DFT results

Formula	Symmetry	Functional	Remark	Result
wurtz-stannite Cu₂CdSiS₄	-	r2SCAN	-	unit cell volume (Z = 2) 305.9 Å³
RbCaI₃	Pnma	PBE	-	unit cell volume (Z = 4) 883.3 Å³; volume per atom 44.16 Å³
CsHgTlCl₆	P312	PBEsol	-	unit cell volume (Z = 1) 308.8 Å³
Au₃Bi	I4/mmm	r2SCAN	-	unit cell volume (8 atoms) 163.6 Å³; volume per atom 20.45 Å³
Ga8P5N3	I-4m2	PBE	-	unit cell volume 549.8 Å³; number of atoms in the cell 32
W₂MoCr	Fm-3m	PBEsol	-	unit cell volume (Z = 4) 232.5 Å³; volume per atom 14.53 Å³
VNbO₄	F222	PBEsol	-	unit cell volume 286.8 Å³; number of formula units Z 4
Ga₃AlP₂Sb₂	P3m1	PBEsol	-	unit cell volume 193.2 Å³; number of formula units Z 1; volume per atom 24.15 Å³
Ba₃WInP₄	C2/c	r2SCAN	-	unit cell volume 4307 Å³; number of formula units Z 16; volume per atom 29.91 Å³
ordered MgS₀.₂Te₀.₈	Imm2	r2SCAN	-	unit cell volume 622.5 Å³; number of atoms in the cell 20
RbBi₂F₇	P-3m1	r²SCAN+rVV10	-	unit cell volume (10 atoms) 151.9 Å³; volume per atom 15.19 Å³
Cs2ClBr	P4/mmm	LDA	-	unit cell volume 163.5 Å³; number of formula units Z 1
CrFeCoCu	F-43m	PET-OMat-S (machine-learned potential)	-	unit cell volume (Z = 4) 195.2 Å³
HgZnSe₂	I-42d	HSE12s	-	unit cell volume 415.0 Å³; number of formula units Z 4
K₂Na₂ZrS₃Se	Cm	LDA	doubtful: the cells may differ in a second way, such as a distortion that only some of them made, so their differences needn't come from the stated change	unit cell volume 585.5 Å³; number of formula units Z 2
K₂NaPb₂Cl₈	P-1	PBEsol	doubtful: it relaxed to a cell whose proportions differ from the given one's by over 8%	unit cell volume 465.5 Å³; number of formula units Z 1